DFT results

Crystal; Space group; System; Theory; Remark; Result; experimental value
Ti3Ni2Pt2As4; Pm; -; DFT (r2SCAN); -; "mean Bader basin volume (Ti) 10.1 Å³; mean Bader basin volume (Ni) 12.3 Å³; mean Bader basin volume (Pt) 20.2 Å³; mean Bader basin volume (As) 19.1 Å³"; -
Sc2SbS; No. 194; spin-orbit: if heavy; Ziman's formula (on r2SCAN's electron-phonon coupling, with PBEsol's spin-orbit correction); -; rise of the phonon-limited resistivity with temperature at 300 K in r2SCAN, with any correction for spin-orbit coupling 0.377 % per K; -
AuAgO2; No. 10; periodic 1/1 multilayer; DFT (r2SCAN); -; "onset of strong absorption (10 per μm) 0.649 eV; reflectance at 589 nm 37.45 %; refractive index at 589 nm 3.103; extinction coefficient at 589 nm 1.734; refractive index at 193 nm 1.729; extinction coefficient at 193 nm 1.335"; -
lithium hexafluorohafnate; No. 162; Eu_Li center, growth conditions giving the lowest defect formation energy; r2SCAN with HSE06 band edges; -; "formation energy with Fermi level at valence band top (charge +2) -10.28 eV; formation energy with Fermi level at valence band top (charge +1) -5.30 eV; formation energy with Fermi level at valence band top (charge 0) 3.45 eV; formation energy with Fermi level at valence band top (charge -1) 12.66 eV; formation energy with Fermi level at valence band top (charge -2) 21.99 eV"; -
CaSrBa2O4; No. 10; -; DFT (r2SCAN); -; calculated least direct gap 2.78 eV; -
IrRuNiTa; No. 47; -; DFT (r2SCAN); -; "quadrupole coupling size (Ni) 4.58 MHz; highest NQR line (Ni) 2.30 MHz; field gradient Vzz (Ru) 5.97 ×10²¹ V/m²; quadrupole coupling size (Ru) 66.4 MHz; highest NQR line (Ru) 19.4 MHz"; -
Ca2RhIr3Ga4; P-4m2; -; DFT (r2SCAN); -; "interband ε2 (0.5 eV) 66; interband ε2 (0.75 eV) 49; interband ε2 (1 eV) 33; interband ε2 (1.25 eV) 26; interband ε2 (1.5 eV) 28; interband ε2 (2 eV) 23"; -
AgBa2NaO4; No. 123; -; r2SCAN shifted to the HSE06 gap; -; "calculated onset above band gap 0.71 eV; onset of direct absorption at 10 per μm 3.59 eV; direct absorption at 589 nm 0.00 per μm; efficiency of an ideal solar cell 0.5 μm thick by direct absorption 3.7 %"; -
bilayer with MoTeS on top of MoxW1−xTe2 (x = 0.75); -; -; r2SCAN+rVV10 with HSE06 band edges; -; electron barrier from the lower sheet into the upper -0.921 eV; -
Ba4Nb2TcO12; R3m; -; DFT (r2SCAN); -; site moments (Tc) 0.44 μB; -
Al6C3N2; No. 166; In_Al center (next to 1 C and 3 N), substituted fraction x = 1/18; DFT (PBEsol); -; substitution energy 2.25 eV; -
GaAg2Te3; No. 9; -; r2SCAN+rVV10; -; "band centre from the Fermi level (filled shells, Te 5s) -11.19 eV; electrons per atom (filled shells, Te 5p) 4.4; band centre from the Fermi level (filled shells, Te 5p) -2.53 eV"; -
Cu3Pd4Cr2; No. 12; -; DFT (r2SCAN); -; "electrons per atom (filled shells, Cr 3d) 4.9; band centre from the Fermi level (filled shells, Cr 3d) -1.82 eV; electrons per atom (filled shells, Pd 4d) 9.4; band centre from the Fermi level (filled shells, Pd 4d) -3.10 eV; electrons per atom (filled shells, Cu 3d) 9.8; band centre from the Fermi level (filled shells, Cu 3d) -2.54 eV"; -
IrCoY; No. 74; -; DFT (r2SCAN); -; "field gradient Vzz (Y) -0.54 ×10²¹ V/m²; field gradient Vzz (Co) -3.78 ×10²¹ V/m²; quadrupole coupling size (Co) 38.4 MHz; highest NQR line (Co) 7.99 MHz"; -
TlBaPSe4; P21/m; -; r2SCAN+rVV10; -; "mean Bader charge (Tl) 0.61 e; mean Bader charge (Ba) 1.46 e; mean Bader charge (P) 0.51 e; mean Bader charge (Se) -0.65 e"; -
SnHg2Se4; No. 82; n-type carriers; r2SCAN + spin-orbit coupling; The undoped crystal's own electrons and holes change the coefficient by 10 μV/K or more up to 10¹⁸ per cm³ at 900 K, and the second set's often at heavier doping and lower temperature too. Those values hang on the gap, and on giving electrons and holes the same relaxation time. r2SCAN usually makes a gap too narrow. HSE06 gives these bands a gap of 0.91 eV; "Seebeck coefficient at 600 K (doping 1e+18 per cm³) -274 μV/K; Seebeck coefficient at 600 K (doping 1e+19 per cm³) -117 μV/K"; -
Al2Pd5Ni; No. 55; -; DFT (r2SCAN); -; "resistivity times mean free path along worst axis 17.8 ×10⁻¹⁶ Ω m²; spin polarisation of current 38 %"; -
V5W3O20; P1; -; r2SCAN+U; -; magnetisation 0.098 T; -
Na2YNpO6; P21/c; -; r2SCAN shifted to the HSE06 gap; -; "onset of direct absorption at 1 per μm 4.05 eV; calculated onset above band gap 0.90 eV; onset of direct absorption at 10 per μm 4.17 eV; direct absorption at 589 nm 0.00 per μm; efficiency of an ideal solar cell 0.5 μm thick by direct absorption 1.4 %"; -
GaMgY; No. 194; -; Meep, on r2SCAN; -; "wire-grid extinction ratio at 365 nm 33.3 dB; wire-grid transmittance at 365 nm 65 %"; -
Ga5SbAs4; No. 82; -; hybrid DFT (HSE06); -; lowest optical phonon at the zone centre (negative if imaginary) 85.36 cm⁻¹; -
Rb4VTe4; P42/nmc; -; r2SCAN+rVV10; -; "field gradient Vzz (Rb) 1.69 ×10²¹ V/m²; field gradient's asymmetry (Rb) 0.06; quadrupole coupling size (Rb) 5.46 MHz; highest NQR line (Rb) 2.73 MHz; field gradient Vzz (V) -5.45 ×10²¹ V/m²; field gradient's asymmetry (V) 0.00"; -
AuAgCu2; No. 225; -; DFT (r2SCAN); -; "plasma frequency 8.65 eV; rms Fermi velocity 12.1 ×10⁵ m/s; resistivity times mean free path 8.02 ×10⁻¹⁶ Ω m²"; -
MnZn; P4/mmm; spins parallel; DFT-LDA; -; "density of states within about 0.4 eV of the Fermi level 0.830 states/eV per atom; spin polarisation near the Fermi level -25.27 %; largest spin moment on one atom 2.672 μB"; Mn0.50Zn0.50 (alloy, β1, CsCl type, Pm-3m): ordered moment = 3.4 μB (for Mn, canted, total Mn moment, neutron diffraction)
Ga2CuAsSe2; No. 119; Vac_As center, growth conditions giving the lowest defect formation energy; r2SCAN with HSE06 band edges; -; "formation energy with Fermi level at valence band top (charge -1) 3.04 eV; formation energy with Fermi level at valence band top (charge -2) 4.78 eV; formation energy with Fermi level at valence band top (charge -3) 5.44 eV"; -
PtZr2Ge2; No. 127; (1 0 0) facet, film thickness 13.1 Å; HISS; -; calculated band gap 0.00 eV; -
P21/m HfSe3(001) grown on R-3m Th3N4(01-15); -; -; r2SCAN+rVV10 with HSE06 band edges; -; "valence offset (film less substrate) 0.01 eV; conduction offset (film less substrate) -1.40 eV"; -
MgCaBaH6; No. 146; -; r2SCAN+U ΔSCF, scaled to measurement; in a strongly distorted host; estimated energy of Ce³⁺'s lowest 4f-5d absorption 2.23 eV; -
RuCsF5; No. 15; -; r2SCAN shifted to the HSE06 gap; -; "calculated onset above band gap 0.02 eV; onset of direct absorption at 10 per μm 2.97 eV; direct absorption at 589 nm 0.00 per μm; efficiency of an ideal solar cell 0.5 μm thick by direct absorption 6.7 %"; -
NaZnPO4; P21/c; -; r2SCAN shifted to the HSE06 gap; -; "onset of direct absorption at 1 per μm 6.63 eV; calculated onset above band gap 0.76 eV; onset of direct absorption at 10 per μm 7.47 eV; direct absorption at 589 nm 0.00 per μm; efficiency of an ideal solar cell 0.5 μm thick by direct absorption 0.0 %"; -
Pt3Ag7; Pmm2; -; DFT (r2SCAN); -; volume 16.5 Å³/atom; -
SnCo3Ta2; No. 194; (10-10) facet, film thickness 8.6 Å; hybrid DFT (HSE06); -; calculated band gap 0.00 eV; -